{"compound": "Ag5Sc4La", "space_group": "#123", "method": "r2SCAN", "imaginary dielectric function ε2 (interband only) at 3 eV": 8.0, "imaginary dielectric function ε2 (interband only) at 5 eV": 5.6}
{"compound": "CuSe6F2", "space_group": "#2", "method": "r2SCAN+rVV10", "principal EFG component Vzz at the Cu site [×10²¹ V/m²]": -4.01, "quadrupole asymmetry parameter for copper": 0.61, "Cu quadrupolar coupling constant CQ (absolute value) [MHz]": 21.3, "Cu NQR frequency ν_NQR (highest line) [MHz]": 11.3, "principal EFG component Vzz at the F site [×10²¹ V/m²]": 11.3, "quadrupole asymmetry parameter for fluorine": 0.21}
{"compound": "ordered YGa4.5Al0.5", "space_group": "#123", "method": "r2SCAN", "density of states at the Fermi level [per eV per atom]": 0.38}
{"compound": "IrRh6Ti", "space_group": "#225", "method": "r2SCAN", "first-neighbor distance r(Rh–Ir) [Å]": 2.70, "first-neighbor distance r(Ti–Rh) [Å]": 2.70}
{"compound": "Zn9Hf2Ca", "space_group": "#166", "method": "r2SCAN", "Fermi-level DOS including spin-orbit effects [per eV per atom]": 0.44, "cohesive energy including spin-orbit coupling [eV/atom]": 2.55}
{"compound": "TlScCl2F4", "space_group": "C2/m", "method": "PBEsol", "formation energy per atom [eV/atom]": -2.38}
{"compound": "MgV4O10", "space_group": "P-1", "system": "at 600 K", "method": "r2SCAN+U", "a-axis lattice thermal conductivity [W/(m K)]": 3.8, "b-axis lattice thermal conductivity [W/(m K)]": 4.7, "c-axis lattice thermal conductivity [W/(m K)]": 4.7}
{"compound": "CrB-type YGe", "space_group": "#63", "method": "r2SCAN", "net spin moment [Bohr magnetons per atom]": 0.00}
{"compound": "PdPtS4", "space_group": "C2/m", "method": "r2SCAN+rVV10", "second-order elastic constant C11 [GPa]": 35.7, "second-order elastic constant C12 [GPa]": 17.0, "second-order elastic constant C13 [GPa]": 21.1, "second-order elastic constant C22 [GPa]": 161, "second-order elastic constant C23 [GPa]": 52.1, "second-order elastic constant C33 [GPa]": 149}
{"compound": "CsAuCl3 (112) grown on cubic ZnS (110)", "method": "r2SCAN+rVV10", "work of separation W_sep [J/m^2]": 0.345, "shortest interatomic distance across the interface [Å]": 2.49, "interface dipole [eV]": -0.711}
{"compound": "Fe2P2O7", "space_group": "P-1", "method": "r2SCAN+U", "bulk modulus K [GPa]": 110}
{"compound": "MnK6Te4", "space_group": "#186", "method": "r2SCAN+rVV10", "effective hole mass along the crystallographic c axis [m0]": 1.0}
{"compound": "Al2Ca5Si3O14", "space_group": "#15", "method": "r2SCAN", "energy above the ground-state hull [meV per atom]": 57, "energy of cohesion [eV/atom]": 6.24, "volumetric mass density [g/cc]": 3.74}
{"compound": "CoMn2Hf3", "space_group": "#123", "method": "revTPSS", "volumetric mass density [g/cc]": 12.82, "density of states at the Fermi level [per eV per atom]": 0.68}
{"compound": "Ag3SrAs2", "space_group": "#12", "method": "r2SCAN", "volume [Å³/atom]": 21.5}
{"compound": "ordered Cd0.75Zn0.25S", "space_group": "#121", "method": "r2SCAN+rVV10", "formation energy per atom [eV/atom]": -0.82}